Computed values

- MnAgAuZn [F-43m, No. 216]: r2SCAN meta-GGA size of the spin moment per manganese atom with spin-orbit interaction included 4.18 μB, net spin moment with SOC 4.26 μB per formula unit
- HfSnS3 [Pnma, No. 62], at a temperature of 600 K: r²SCAN+rVV10 frequency ω at which the normalized cumulative κL reaches 50% 37 1/cm, frequency ω at which the normalized cumulative κL reaches 90% 111 1/cm
- BaZn3Sn3 [R-3m, No. 166]: r2SCAN meta-GGA formation energy from the elements -0.22 eV atom⁻¹
- Cs3MnO4 [Imm2, No. 44]: r²SCAN+U volume magnetization μ0M 0.12 T
- SrBi2F11 [Ibam, No. 72]: r2SCAN meta-GGA ε2^inter(3 eV) 0.76, ε2^inter(5 eV) 0.32
- ordered SnS0.75Te0.25 [C2/m, No. 12]: PET-OMAD-S (machine-learned potential) isotropic shear modulus μ (Hill approximation) 24.36 GPa, VRH-averaged elastic modulus E 63.33 GPa, ν_VRH 0.300, isotropic aggregate VP 3.861 km/s, transverse acoustic velocity vT in polycrystalline form 2.064 km/s, ΘD (elastic) 233.6 K
- Y2AgAuS4 [P-6m2]: r²SCAN+rVV10 shifted to the HSE06 gap long-wavelength refractive index 2.30, electronic dielectric constant 5.30, n at 589 nm 2.43, optical birefringence (λ → ∞) 0.237, birefringence at 589 nm 0.270, Abbe number 14
- BaPtBi3 [Pmn21]: r²SCAN+rVV10 Ba 5p orbital occupancy per atom 6.0, centroid of the occupied Ba 5p PDOS (EF = 0) -14.08 eV, Pt 5d orbital occupancy per atom 9.1, centroid of the occupied Pt 5d PDOS (EF = 0) -3.48 eV, Bi 6s orbital occupancy per atom 1.9, centroid of the occupied Bi 6s PDOS (EF = 0) -11.10 eV